{"formula": "Cs4Ag2PBi", "sg": "Amm2", "xc": "r²SCAN+rVV10", "cell volume [Å³]": 617.4, "number of atoms in the cell": 16}
{"formula": "Lu2SiSe", "sg": "R-3m", "xc": "r²SCAN+D3(BJ)-ATM", "unit cell volume (hexagonal axes) [Å³]": 272.8, "number of atoms in the cell": 12}
{"formula": "fluorite-type Al2Cu", "sg": "Fm-3m", "xc": "PET-OMAD-S (machine-learned potential)", "unit-cell volume [Å³]": 188.0, "number of formula units Z": 4, "volume per atom [Å³]": 15.66}
{"formula": "Ga2AlN2P", "sg": "Imm2", "xc": "LDA", "cell volume V [Å³]": 163.5, "number of formula units Z": 2, "volume per atom [Å³]": 13.62}
{"formula": "MgHg2Zn2Te5", "sg": "F222", "xc": "r²SCAN", "conventional cell volume [Å³]": 1291, "number of formula units Z": 4}
{"formula": "ZnTe (zinc telluride)", "sg": "P6_422", "xc": "MACE-MPA-0 (machine-learned potential)", "unit cell volume [Å³]": 159.4, "number of formula units Z": 3}
{"formula": "FePtPdNi5", "sg": "P4/mmm", "xc": "GGA-PBEsol", "cell volume V (8 atoms) [Å³]": 93.73}
{"formula": "Si2GeO6", "sg": "C222", "xc": "PBE+D3", "unit cell volume (18 atoms) [Å³]": 265.7, "volume per atom [Å³]": 14.76}
{"formula": "YAu5", "sg": "P-62m", "xc": "optB88-vdW", "unit cell volume (Z = 1) [Å³]": 117.1}
{"formula": "NaAl4W3Re4O27", "sg": "Pc", "xc": "r²SCAN", "cell volume V (78 atoms) [Å³]": 1012, "volume per atom [Å³]": 12.97}
{"formula": "CaLa2TiO6", "sg": "R-3", "xc": "GGA-PBEsol", "unit cell volume (hexagonal axes) [Å³]": 400.9, "number of formula units Z": 3, "volume per atom [Å³]": 13.36}
{"formula": "CeCo4Ga", "sg": "P-6m2", "xc": "r²SCAN", "unit cell volume [Å³]": 86.82, "number of formula units Z": 1, "volume per atom [Å³]": 14.47}
{"formula": "CaZrIr4", "sg": "F-43m", "xc": "r²SCAN", "cell volume V (Z = 4) [Å³]": 412.1, "volume per atom [Å³]": 17.17}
{"formula": "YbP (ytterbium monophosphide)", "sg": "Fm-3m", "xc": "PBE0", "unit-cell volume [Å³]": 178.2, "number of atoms in the cell": 8, "volume per atom [Å³]": 22.28}
{"formula": "Li2NiMnO4", "sg": "P2/c", "xc": "GGA-PBE", "volume of the unit cell (16 atoms) [Å³]": 140.2}
{"formula": "Sr2Cu2ZrSe5", "sg": "C2/m", "xc": "HSE", "unit-cell volume [Å³]": 473.6, "number of atoms in the cell": 20, "volume per atom [Å³]": 23.68}
{"formula": "YSc2InN4", "sg": "P2/m", "xc": "WC", "unit cell volume [Å³]": 99.46, "number of atoms in the cell": 8, "volume per atom [Å³]": 12.43}
{"formula": "PbLa2O2", "sg": "I4/mmm", "xc": "r²SCAN+rVV10", "cell volume [Å³]": 239.0, "number of atoms in the cell": 10}
{"formula": "Pt4CoAl3", "sg": "P3m1", "xc": "MACE-MPA-0 (machine-learned potential)", "unit-cell volume (Z = 1) [Å³]": 116.9, "volume per atom [Å³]": 14.62}
{"formula": "Ba23CuW7ReO48", "sg": "F-43m", "xc": "r²SCANh", "unit cell volume [Å³]": 5440, "number of atoms in the cell": 320}
{"formula": "K2LiMnH6", "sg": "P-3m1", "xc": "r²SCAN", "unit cell volume (10 atoms) [Å³]": 134.5}
{"formula": "CrO2F2", "sg": "P-421m", "xc": "r²SCAN+rVV10", "unit cell volume (Z = 2) [Å³]": 138.9}
{"formula": "Ag2TaNbO6", "sg": "P4/mmm", "xc": "r²SCAN+rVV10", "unit cell volume [Å³]": 123.2, "number of formula units Z": 1, "volume per atom [Å³]": 12.32}
{"formula": "KZnScS3", "sg": "Cmcm", "xc": "r²SCAN", "conventional cell volume (24 atoms) [Å³]": 543.6, "volume per atom [Å³]": 22.65}